Calculated properties

Compound, Symmetry, Theory, Result
delta-Al₃Ni₂, -, GGA-PBEsol, volume of the unit cell 67.44 Å³; number of atoms in the cell 5; volume per atom 13.49 Å³
trigonal Cd₂AsBr, No. 156, GGA-PBEsol, cell volume V (Z = 1) 122.6 Å³
orthorhombic NiAl₆, No. 63, GGA-PBEsol, cell volume (28 atoms) 424.2 Å³
tetragonal La₃Al₂O₇, No. 139, r²SCAN, unit-cell volume 287.5 Å³; number of formula units Z 2; volume per atom 11.98 Å³
cubic In₃Au, No. 225, OFR2, unit cell volume 369.5 Å³; number of atoms in the cell 16
tetragonal Sc₈Si₅C, No. 82, HSE12, unit-cell volume 519.8 Å³; number of atoms in the cell 28
rhombohedral Ta₈Co₃NiAl₁₂, No. 166, GGA-PBEsol, "unit cell volume (hexagonal axes, Z = 3) 1039 Å³; volume per atom 14.43 Å³"
monoclinic ordered ReBr₀.₅Cl₃.₅, No. 13, r²SCAN+rVV10, cell volume 488.0 Å³; number of atoms in the cell 20
SrRh2Ga2, I4/mmm, r²SCAN, unit cell volume 192.4 Å³; number of atoms in the cell 10
CrTeSe, C2/m, r²SCAN+rVV10, unit cell volume (Z = 4) 287.6 Å³
4H-AlN, -, HSE, unit cell volume (8 atoms) 83.12 Å³; volume per atom 10.39 Å³
monoclinic CsAlSeS, No. 9, r²SCAN, unit cell volume (Z = 4) 529.9 Å³
MgBi2O4, C2/m, GGA-PBEsol, cell volume V 207.8 Å³; number of formula units Z 2; volume per atom 14.84 Å³
V2AsO6, Pc, r²SCAN+U, unit cell volume (18 atoms) 174.6 Å³
monoclinic PtPdNi₂Si₄, No. 6, GGA-PBEsol, unit cell volume 106.0 Å³; number of atoms in the cell 8
In, Im-3m, GGA-PBEsol, cell volume V (2 atoms) 50.87 Å³
tetragonal TaTi₂Mo₅, No. 139, PET-OMat-S (machine-learned potential), cell volume 256.6 Å³; number of formula units Z 2
tetragonal RuNi₂Al₃, No. 123, SevenNet-0 (machine-learned potential), cell volume (Z = 1) 75.80 Å³
cubic TlF, No. 198, optB86b-vdW, cell volume (Z = 4) 171.4 Å³
cubic PbGa, No. 221, optB86b-vdW, unit-cell volume 50.45 Å³; number of formula units Z 1
Mg4TeSe2S, I-42m, r²SCAN, unit cell volume 431.8 Å³; number of atoms in the cell 16; volume per atom 26.99 Å³
MoPt3, Pmmn, PET-OMat-S (machine-learned potential), unit-cell volume 123.5 Å³; number of formula units Z 2
Fe3CrO6, Cc, r²SCAN+U, unit cell volume 432.4 Å³; number of formula units Z 4; volume per atom 10.81 Å³
TiBe, Imma, GGA-PBE, volume of the conventional unit cell 101.6 Å³; number of atoms in the cell 8; volume per atom 12.70 Å³